With PBE, we obtain for WNbC2 (P-6m2) a near-Fermi-level density of states (DOS, window half-width ≈ 0.2 eV) of 0.506 states/eV per atom and a ⟨v_F⟩ of 3.708 10⁵ m/s.
With r²SCAN, we obtain for Zr2FeB3 (P6_3/mmc) a density of 5.77 g/cc, an energy relative to competing phases of 850 meV per atom, a cohesive energy of 5.77 eV atom⁻¹ and a density of states at the Fermi level of 0.48 per eV per atom.
Calculations on TaZr2C2N (P3m1) with r²SCAN yield a lowest zone-center optical phonon frequency (negative if imaginary) of 97.41 cm^-1.
Calculations on PdSeCl (C2/m) with r2SCAN+rVV10 yield a volume of 23.0 A^3/atom.
Calculations on Bi3Al2Te3I2Br7 (Cm) with r2SCAN+D4 yield a volume of 37.3 A^3/atom.
Calculations on YTe2Se (Cmcm) with r2SCAN+rVV10 yield an E_form of -1.25 eV atom⁻¹.
With r²SCAN, we obtain for PdPt2Ni3Ge2Si (Pm) a near-Fermi-level density of states (DOS, window half-width ≈ 0.4 eV) of 0.255 states/eV per atom.
Calculations on Rb4ZnCrSe4 (Cmme) with PBE yield a density of 3.82 g/cc, an energy relative to competing phases of 58 meV per atom and a cohesive energy of 2.78 eV atom⁻¹.
With r²SCAN, we obtain for CaAl2O(BO3)2 (R32) a density of 2.41 g/cc, an energy relative to competing phases of 28 meV per atom and a cohesive energy of 6.52 eV atom⁻¹.
Calculations on Sr3Co2O5Cl2 (I4/mmm) with r²SCAN yield a density of 4.82 g/cc and a cohesive energy of 4.92 eV atom⁻¹.
Calculations on RuAgCu2 (P4/mmm) with PBEsol yield a ρλ figure of merit for c-axis transport of 6.146 10⁻¹⁶ Ω m².
Calculations on Mg3TiN3F (R3m) with r²SCAN yield a volume of 9.9 A^3/atom.